compound, symmetry, functional, ΔE(VB1–VB2) [eV]
C7H6CuIN4, P-1, r²SCAN+rVV10, 0.04
SrAgBiS3, P2_1/m, r²SCAN+rVV10, 0.21
Nb12MoO33, P1, r²SCAN, 0.01
SrCdP2O7, P2_1/c, r²SCAN, 0.00
RbAu2As, Cmcm, r²SCAN+rVV10, 0.00
C10H12BN3O2, Pc, r²SCAN+rVV10, 0.00
Rb2CdCl3F, Immm, r²SCAN+rVV10, 0.09
TlSnPS4, Pna21, r²SCAN+rVV10, 0.01
ordered Rb0.5K0.5NaO, P-3m1, r²SCAN, 0.00
C9H14Cl2OTi, P2_1, r²SCAN+rVV10, 0.00
Cs2LiCaCl5, Cmc2_1, r²SCAN+rVV10, 0.00
Ca5Zr3F22, P2_12_12, r²SCAN, 0.00